DFT results

compound	space group	method	result
trigonal CsGaHP	P3m1, no. 156	r2SCAN+D4	cell volume (4 atoms) 90.88 Å³
cubic perovskite O3PbSn	-	r2SCAN meta-GGA	cell volume (Z = 1) 67.70 Å³; volume per atom 13.54 Å³
triclinic Bi3O5	P-1, no. 2	r2SCAN meta-GGA	conventional cell volume (16 atoms) 267.7 Å³
rhombohedral Hf3Pd4	R-3, no. 148	r2SCAN meta-GGA	conventional cell volume (hexagonal axes) 739.6 Å³; number of atoms in the cell 42
zinc-blende CdS	F-43m	DFT (PBEsol)	cell volume V (Z = 4) 198.4 Å³; volume per atom 24.80 Å³
Cs2SrCaI2Br4	I4/mmm	DFT (PBEsol)	cell volume 828.6 Å³; number of atoms in the cell 20; volume per atom 41.43 Å³
trigonal IrRu	P-3m1, no. 164	DFT (PBEsol)	unit cell volume (4 atoms) 54.86 Å³
rhombohedral Cu3FeO9Rh4	R3m, no. 160	r2SCAN+U	cell volume V (hexagonal axes, 51 atoms) 590.1 Å³; volume per atom 11.57 Å³
cubic Cs3F6Fe	Fm-3m, no. 225	WC	unit cell volume (Z = 4) 827.1 Å³; volume per atom 20.68 Å³
tetragonal KLaO6Sn2	P4/mmm, no. 123	MACE-MPA-0 (machine-learned potential)	cell volume 138.2 Å³; number of atoms in the cell 10
monoclinic Al4Bi2InSb3	C2, no. 5	HSE06+D3	unit cell volume (20 atoms) 599.8 Å³
triclinic FeMnO3	P-1, no. 2	r2SCAN+U+rVV10	cell volume 101.2 Å³; number of formula units Z 2; volume per atom 10.12 Å³